First-principles data

FeCoC2 [Pmc21]
functional: PBE
cell volume V: 65.68 Å³
number of formula units Z: 2

Ga5B2P4Sb3 [R3m, No. 160]
functional: r2SCAN
cell volume V (hexagonal axes): 874.6 Å³
number of formula units Z: 3
volume per atom: 20.82 Å³

Sc-Au compound ScAu2 [I4/mmm, No. 139]
functional: r2SCAN
cell volume: 110.2 Å³
number of atoms in the cell: 6

B1 MgSe
functional: LDA
volume of the unit cell (8 atoms): 156.6 Å³

GaSeCl [Pnnm]
functional: HSE06+D3
conventional cell volume (Z = 4): 294.5 Å³

γ-MoC [P-6m2, No. 187]
functional: PBE
cell volume V: 20.84 Å³
number of atoms in the cell: 2

ZnMg4S2Se3 [Imm2, No. 44]
functional: PET-OMat-S (machine-learned potential)
volume of the unit cell (20 atoms): 493.9 Å³
volume per atom: 24.69 Å³

Ni-Ga-Sn compound NiGaSn [F-43m, No. 216]
functional: r2SCAN+rVV10
conventional cell volume (12 atoms): 204.2 Å³

RhCuAl2 [Cmme]
functional: PET-OMat-S (machine-learned potential)
volume of the unit cell: 216.5 Å³
number of atoms in the cell: 16

B2NP [P-6m2, No. 187]
functional: PBE+D3
cell volume (Z = 1): 50.21 Å³

P2I2O9 [Cc, No. 9]
functional: r2SCAN
unit cell volume: 799.2 Å³
number of atoms in the cell: 52

Nb2Ta4C3P3 [C2/c, No. 15]
functional: r2SCAN
unit-cell volume (Z = 4): 649.9 Å³
volume per atom: 13.54 Å³